DFT results

HSE06 gives the strontium–tantalum complex (SrHf–TaHf) in ferroelectric orthorhombic HfO2 (remark: the host may rearrange around Sr_Hf–Ta_Hf(+1)) a M_tot (q = +1) of 0 Bohr magnetons.

HSE06 predicts that the calcium–silicon complex (CaZr–SiZr) in baddeleyite (ZrO2) (remark: the host may rearrange around Ca_Zr–Si_Zr(0)) has a M_tot (q = 0) of 0 Bohr magnetons.

HSE06 predicts that Hf on Si's site next to S on O's site in alpha-quartz SiO2 [P3221] (remark: the host may rearrange around Hf_Si–S_O(+2); another spin is within 0.1 eV) has a M_tot (q = +2) of 0 Bohr magnetons.

HSE06 predicts that aluminum substituting for zinc (AlZn) in monoclinic InGaZnO4 [No. 10] (an ordered alloy) has a M_tot (q = +1) of 0 Bohr magnetons.

HSE06 predicts that the germanium–selenium complex (GeSi–SeSi) in diamond cubic Si has a M_tot (q = +2) of 0 Bohr magnetons, a M_tot (q = +1) of 1 Bohr magnetons and a M_tot (q = 0) of 0 Bohr magnetons.

HSE06 predicts that the magnesium–phosphorus complex (MgGa–PN) in wurtzite GaN (remark: Mg_Ga–P_N(+5) may not be converged; Mg_Ga–P_N can rearrange into a lower defect) has a M_tot (q = +5) of 0 Bohr magnetons.